PBEsol on HSE06 bands+SOC run on ferroelectric lithium metaniobate, electrons in the conduction band (remark: Along at least one direction, the mobility isn't converged; The power factor isn't converged with the carriers' mesh of wavevectors) finished: effective density of states (300 K) = 27 ×10¹⁹ per cm³, calculated Seebeck coefficient S at room temperature and 1 × 10¹⁸ cm⁻³ = -650 μV K⁻¹, calculated maximum power factor S²σ at room temperature = 10 μW/(cm K²), clamped-ion dielectric permittivity ε(∞) = 4.60, static dielectric constant = 33.4, high-energy cut-off of the phonon spectrum = 110 meV